Q: What does MACE-MPA-0+D3(BJ) (machine-learned potential) give for H2 La2 S1 Se1 in No. 164?
A: The cell volume is 109.8 Å³, the number of atoms in the cell is 6 and the volume per atom is 18.30 Å³.

Q: What does DFT-r2SCAN give for Cd3 Co1 Fe2 Rh3 Sc3 in No. 44 (remark: doubtful: it relaxed to a cell whose proportions differ from the given one's by over 8%)?
A: The cell volume is 390.0 Å³ and the number of formula units Z is 2.

Task: estimate the DFT-PBEsol result for TaAs in I41md.
Answer: cell volume 136.2 Å³ and number of formula units Z 4

Task: estimate the DFT-PBEsol result for Bi1 F5 Sn1 in No. 15.
Answer: cell volume 578.5 Å³ and number of atoms in the cell 28

Q: What does DFT-PBEsol give for Ag3 K4 Na1 O4 in No. 121?
A: The cell volume is 400.5 Å³ and the number of atoms in the cell is 24.

Q: What does SevenNet-l3i5 (machine-learned potential) give for Pd2 Y3 in No. 127?
A: The cell volume (10 atoms) is 243.7 Å³ and the volume per atom is 24.37 Å³.

Task: estimate the DFT-HSE06 result for MgAg2GeTe4 in Fmm2.
Answer: cell volume 1026 Å³, number of atoms in the cell 32 and volume per atom 32.06 Å³

Q: What does vdW-DF2 give for Bi2Ga4O9 in Pbam?
A: The cell volume (Z = 2) is 430.5 Å³.

Task: estimate the PBE+D3(BJ) result for spinel MgGa2O4 in Fd-3m.
Answer: cell volume 600.0 Å³ and number of atoms in the cell 56

Task: estimate the SevenNet-0 (machine-learned potential) result for Cd1 Mg2 Se2 Te1 in No. 9.
Answer: cell volume (24 atoms) 719.8 Å³ and volume per atom 29.99 Å³

Task: estimate the r²SCAN+D3(BJ) result for C2H6Cl5TaTe in No. 36.
Answer: cell volume 1052 Å³, number of formula units Z 4 and volume per atom 17.53 Å³

Q: What does DFT-r2SCAN give for Er1 K1 O6 Si2 in No. 15?
A: The cell volume is 518.0 Å³ and the number of formula units Z is 4.

Task: estimate the DFT-r2SCAN result for SrBeSi in P63/mmc.
Answer: cell volume (Z = 2) 129.7 Å³

Q: What does PET-OMat-S (machine-learned potential) give for As1 Ga1 In2 Sb2 in No. 156?
A: The cell volume (Z = 1) is 192.4 Å³ and the volume per atom is 32.07 Å³.

Q: What does PBEsol+D3(BJ) give for As2 Ba4 Se1 in No. 227?
A: The cell volume is 2348 Å³ and the number of atoms in the cell is 56.

Q: What does r²SCAN+rVV10 give for Zr2As2Te in P-3m1?
A: The cell volume is 1865 Å³, the number of formula units Z is 16 and the volume per atom is 23.31 Å³.

Task: estimate the DFT-r2SCAN result for Cu2 In2 Li2 Na1 S10 Tl3 in No. 5.
Answer: cell volume 938.4 Å³ and number of atoms in the cell 40

Q: What does PBE+D3(BJ) give for Re1 S2 Se2 W1 in No. 156?
A: The cell volume (Z = 1) is 109.7 Å³ and the volume per atom is 18.28 Å³.

Q: What does DFT-r2SCAN give for As1 Ga1 In1 N1 in No. 31?
A: The cell volume (8 atoms) is 149.9 Å³.

Task: estimate the DFT (LDA) result for B2 WMo.
Answer: cell volume 30.36 Å³ and number of atoms in the cell 2

Q: What does DFT-PBEsol give for Co1 Ni7 in No. 225?
A: The cell volume is 331.8 Å³ and the number of atoms in the cell is 32.

Q: What does DFT-r2SCAN give for F1 N1 O2 Zn4 in No. 11?
A: The cell volume (16 atoms) is 210.6 Å³ and the volume per atom is 13.16 Å³.

Q: What does DFT-PBE give for Cd2 Se1 Te3 Zn2 in No. 160?
A: The cell volume (hexagonal axes) is 748.7 Å³, the number of formula units Z is 3 and the volume per atom is 31.20 Å³.

Task: estimate the DFT-r2SCAN result for Fe2 Ge2 Mn3 Si1 in No. 8.
Answer: cell volume 436.8 Å³, number of formula units Z 4 and volume per atom 13.65 Å³